Calculated properties

[r2SCAN] AuScS2 (R3m): largest electronic linear electro-optic coefficient r^el = 1.42 pm/V
[r²SCAN and r²SCAN+rVV10] BaSrZrS4 (I4mm): largest electronic linear electro-optic coefficient r^el = 0.64 pm/V